We ran HSE06 hybrid DFT on ordered Y2Sn0.5Si0.5S (I-4m2) and found that its formation energy per atom is -1.53 eV atom⁻¹.
We ran r2SCAN meta-GGA on AlMnTa (Imma) and found that its formation energy per atom is -0.31 eV atom⁻¹.
We ran DFT (PBEsol) on Pt2CuIn (Fm-3m) and found that its formation energy per atom is -0.29 eV atom⁻¹.
When Au6Pd6Ca (Immm) is calculated with r2SCAN meta-GGA, the formation energy per atom is -0.25 eV atom⁻¹.
When Zn4Au3Ag (R-3m) is calculated with r2SCAN meta-GGA, the formation energy per atom is -0.19 eV atom⁻¹.
When PdKF4 (Cmcm) is calculated with r2SCAN meta-GGA, the formation energy per atom is -2.08 eV atom⁻¹.
We ran r2SCAN meta-GGA on TaSi (Pnma) and found that its formation energy per atom is -0.42 eV atom⁻¹.
When Cu3Au-type SnNi3 is calculated with r2SCAN meta-GGA, the formation energy per atom is -0.13 eV atom⁻¹. Experimentally, SnNi3 (LT, P63/mmc) has a formation enthalpy of -0.258 eV/atom (298 K, nominal composition Ni0.74Sn0.26, tin solution calorimetry).
We ran RPA@r²SCAN on MoSi2-type Ti2Zn (I4/mmm) and found that its formation energy per atom is -0.17 eV atom⁻¹.
We ran B3LYP on NaInTe2O6 (Pbca) and found that its formation energy per atom is -1.36 eV atom⁻¹.
We ran r2SCAN meta-GGA on ThSiSe (I4/mmm) and found that its formation energy per atom is -1.35 eV atom⁻¹.
When B2 ZnCu is calculated with r2SCAN meta-GGA, the formation energy per atom is -0.11 eV atom⁻¹. In the lab, ZnCu (Pm-3m) shows a formation enthalpy of -23.45 kJ/mol (β′, 298 K).
When Al9Ir2Y (I41/amd) is calculated with r2SCAN meta-GGA, the formation energy per atom is -0.60 eV atom⁻¹.
We ran DFT-LDA on WReSe4 (P-3m1) (remark: doubtful: it includes the strain energy of another functional's geometry) and found that its formation energy per atom is -0.35 eV atom⁻¹.
We ran DFT (PBEsol) on NbK2Br2I4 (I4/mmm) and found that its formation energy per atom is -1.19 eV atom⁻¹.
When ZrAgCsTe2S (Pnma) is calculated with r²SCAN+rVV10, the formation energy per atom is -1.17 eV atom⁻¹.
When ScPo (P63/mmc) is calculated with r2SCAN meta-GGA, the formation energy per atom is -0.97 eV atom⁻¹.
When Hf4Co7Sn4 (P-43m) is calculated with r2SCAN meta-GGA, the formation energy per atom is -0.37 eV atom⁻¹.
We ran r²SCAN+rVV10 on RuPS (P21/c) and found that its formation energy per atom is -0.79 eV atom⁻¹.
We ran r2SCAN meta-GGA on ScNaTe2 (R-3m) and found that its formation energy per atom is -1.42 eV atom⁻¹.
When PdRb2P2 (Cmcm) is calculated with r²SCAN+rVV10, the formation energy per atom is -0.62 eV atom⁻¹.
When Cu5InO4 (Pbcn) is calculated with r2SCAN meta-GGA, the formation energy per atom is -0.79 eV atom⁻¹.
We ran r2SCAN meta-GGA on Ni6CaGe4 (P-6m2) and found that its formation energy per atom is -0.40 eV atom⁻¹.
We ran PBEsol+D3(BJ)-ATM on UCuGa (P63/mmc) and found that its formation energy per atom is -0.02 eV atom⁻¹.
When InPd2Te (P21/c) is calculated with r2SCAN meta-GGA, the formation energy per atom is -0.48 eV atom⁻¹.
When IrPS (P213) is calculated with r²SCAN+D3(BJ)-ATM, the formation energy per atom is -0.94 eV atom⁻¹.
When Co3Rb2Se4 (Fmmm) is calculated with r²SCAN+rVV10, the formation energy per atom is -0.65 eV atom⁻¹.
When RuAl16Ga7In8O48 (C2) is calculated with r2SCAN meta-GGA, the formation energy per atom is -2.48 eV atom⁻¹.
We ran r2SCAN meta-GGA on AlRu3Gd2 (P63/mmc) and found that its formation energy per atom is -0.43 eV atom⁻¹.
We ran MS1 on FeTe3 (P21/m) (remark: doubtful: it includes the strain energy of another functional's geometry) and found that its formation energy per atom is 0.03 eV atom⁻¹.
We ran r²SCAN+rVV10 on TiSbS4 (C2/m) and found that its formation energy per atom is -0.84 eV atom⁻¹.
We ran HSE06 hybrid DFT on HgMg3STe3 (R3m) and found that its formation energy per atom is -0.91 eV atom⁻¹.